Calculated properties

* Ni3Sr [R-3m, #166]: r2SCAN unscreened Drude plasma energy 4.06 eV, minimum Drude plasma frequency over polarization directions 1.94 eV, lowest-energy plasmon 7.17 eV, −Re(ε)/Im(ε) at a wavelength of 633 nm 0.23, solar energy absorption of an opaque layer 43 %
* Al2CuPd2MgY3 [Amm2, #38]: r2SCAN unscreened Drude plasma energy 4.03 eV, minimum Drude plasma frequency over polarization directions 3.09 eV, lowest-energy plasmon 12.98 eV, −Re(ε)/Im(ε) at a wavelength of 633 nm 0.14, solar energy absorption of an opaque layer 39 %, daylight transmission at 10 nm thickness 27 %